Crystal	Space group	Functional	Result
stannite Cu2ZnSiTe4	#121	r2SCANh	cell volume (Z = 2) 424.5 Å³; volume per atom 26.53 Å³
rhombohedral Li3TaSSe3	#160	SevenNet-0 (machine-learned potential)	cell volume (hexagonal axes) 712.0 Å³; number of atoms in the cell 24